r²SCAN+rVV10 predicts that a PtTe₂/MoSeTe heterobilayer has a binding energy of 15.48 meV/Å², a spacing of 3.849 Å and an interface dipole of 0.133 eV.

HSE predicts that CsKPdF6 in P3m1 has a calculated least direct gap of 4.57 eV and a calculated band gap with spin-orbit coupling of 4.51 eV.

r²SCAN+rVV10 gives AgMg2InSe4 in I-42m an energy above hull of 17 meV/atom, a cohesive energy of 3.50 eV/atom and a density of 4.55 g/cm³.

r²SCAN predicts that orthorhombic RhGaGe₂ in Cmcm has a field gradient Vzz (Ge) of 4.30 ×10²¹ V/m², a field gradient's asymmetry (Ge) of 0.35, a quadrupole coupling size (Ge) of 20.4 MHz and a highest NQR line (Ge) of 3.36 MHz.